Formula, Symmetry, System, Theory, Remark, Result
ZrTi2N4, Cmcm, "Se substituting for N (next to 2 Ti and 2 Zr), 1 in 24", r²SCAN, -, substitution energy 2.3 eV
monoclinic Pd5Se4, #14, -, r²SCAN, -, root-mean-square Fermi velocity 3.69 10⁵ m/s; plasma frequency along a 2.91 eV; plasma frequency along b 2.78 eV; plasma frequency along c 2.50 eV
tetragonal Ba2SrGaO, #123, -, r²SCAN+rVV10, -, "electrons per atom (filled shells, Ba 5p) 5.9; band centre from the Fermi level (filled shells, Ba 5p) -13.96 eV; electrons per atom (filled shells, Ga 4s) 1.7; band centre from the Fermi level (filled shells, Ga 4s) -5.27 eV; electrons per atom (filled shells, Ga 4p) 3.3; band centre from the Fermi level (filled shells, Ga 4p) -0.72 eV"
tetragonal Cs2AuH5(100) slab, #107, 15.5 Å slab, WC, -, surface ionization energy 3.1 eV
1L PdSe2 contacted by Al (110), -, -, r²SCAN+rVV10, the sheet didn't stay whole, unrelaxed work of separation 1.854 J/m²; spacing 2.016 Å; work function of the contact 4.144 eV; change of vacuum level on adding the sheet 0.866 eV
buckhornite (Pb2BiAuTe2S3), -, temperature: 300 K, r²SCAN+rVV10, -, cubic forces at classical thermal displacements percent of harmonic 21; four phonon percent of heat carrying phonons scattering 24; tunnelling percent of conductivity 20
trigonal Ba3In2Ga2Ge4, #164, -, r²SCAN, -, "electrons per atom (filled shells, Ba 5p) 5.9; band centre from the Fermi level (filled shells, Ba 5p) -13.96 eV; electrons per atom (filled shells, In 5s) 1.0; band centre from the Fermi level (filled shells, In 5s) -6.31 eV; electrons per atom (filled shells, In 5p) 1.9; band centre from the Fermi level (filled shells, In 5p) -4.25 eV"
tetragonal AgCuCdSiS4, #82, -, r²SCAN, doubtful, static dielectric constant 9
tetragonal W2MoGe, #129, -, r²SCAN, -, calculated band gap 0.0 eV
orthorhombic Ca2InGaO5, #36, -, r²SCAN, -, mean Bader charge (Ca) 1.58 e; mean Bader charge (In) 1.90 e; mean Bader charge (Ga) 1.89 e; mean Bader charge (O) -1.39 e
Nb4CuC2S, P-6m2, -, r²SCAN, -, absorption of a small sphere in water (400 to 700 nm) 14 μm²/μm³; absorption of a small sphere in water (700 to 1350 nm) 4.3 μm²/μm³
Sr3LaPd4, P4/mmm, -, r²SCAN, -, field gradient Vzz (La) 1.93 ×10²¹ V/m²; field gradient's asymmetry (La) 0.00; quadrupole coupling size (La) 9.63 MHz; highest NQR line (La) 2.06 MHz